crystal, symmetry, method, result
GaRh₅Sc₄, No. 123, r2SCAN meta-GGA, unit cell volume 159.0 Å³; number of formula units Z 1
Y₂Hf₂O₇ (yttrium hafnate), No. 12, GGA-PBEsol, unit cell volume (Z = 2) 351.1 Å³
GaBaPO, No. 156, TM, unit cell volume 86.03 Å³; number of formula units Z 1
CuAuNi₂, No. 65, r2SCAN meta-GGA, unit cell volume (Z = 2) 101.3 Å³
WSi₂ (tungsten disilicide), No. 70, r2SCAN meta-GGA, unit cell volume (Z = 8) 320.4 Å³
V₂TiHfO₈, No. 35, MACE-MPA-0 (machine-learned potential), unit cell volume 265.2 Å³; number of formula units Z 2; volume per atom 11.05 Å³
ZrFeSbO₆, No. 149, r2SCAN+U, unit cell volume 104.1 Å³; number of formula units Z 1; volume per atom 11.57 Å³
Nb2WAlC2, P63mc, DFT-LDA, unit cell volume (12 atoms) 151.9 Å³